Crystal & Space group & Functional & Result \\
\hline
WNi6Pt2 & P-1 & DFT-r2SCAN & shortest Ni–Ni distance 2.45 Å; W–Ni nearest-neighbor distance 2.47 Å; Ni–Pt nearest-neighbor distance 2.54 Å \\
Ba12PtAu5 & C2/m & r2SCAN+rVV10 & Ba–Pt nearest-neighbor distance 3.12 Å; Ba–Au nearest-neighbor distance 3.23 Å \\
RuInSr$_2$O$_6$ & P2$_1$/c, #14 & DFT-r2SCAN & Ru–O nearest-neighbor distance 1.95 Å; In–O nearest-neighbor distance 2.14 Å; Sr–O nearest-neighbor distance 2.51 Å \\
Sc2AuGa3 & Pmm2 & DFT-r2SCAN & shortest Ga–Ga distance 2.49 Å; Au–Ga nearest-neighbor distance 2.53 Å; Sc–Ga nearest-neighbor distance 2.95 Å \\